Computed values

crystal  space group  theory  result
cubic perovskite potassium cadmium fluoride  -  MS2  cell volume 85.20 Å³; number of formula units Z 1
Sr3MoSe6  C2/m, no. 12  PET-MAD-S 1.6 (machine-learned potential)  cell volume (20 atoms) 596.7 Å³; volume per atom 29.84 Å³
TiW2Ru  Immm  AM05  cell volume 118.5 Å³; number of formula units Z 2
VAlB  Cmcm, no. 63  r2SCAN  cell volume 130.0 Å³; number of atoms in the cell 12
cobalt tetrafluoride (CoF4)  I-43m, no. 217  r2SCAN  cell volume 157.1 Å³; number of formula units Z 2
TiWC  P31m, no. 157  r2SCAN  cell volume 112.4 Å³; number of formula units Z 3
La2Ni3PtGe4  P-4m2, no. 115  PBEsol  cell volume 171.5 Å³; number of formula units Z 1
Fe2ZrSi2  I4/mmm  MACE-MPA-0 (machine-learned potential)  cell volume 139.5 Å³; number of formula units Z 2